Simulation summary

Task: estimate the PBE result for In2Ga2As3N [Fmm2].
Answer: volume of the conventional unit cell (32 atoms) 741.1 Å³

Task: estimate the PET-OMat-S (machine-learned potential) result for Th2Cu [I4/mcm].
Answer: unit cell volume 308.4 Å³, number of formula units Z 4 and volume per atom 25.70 Å³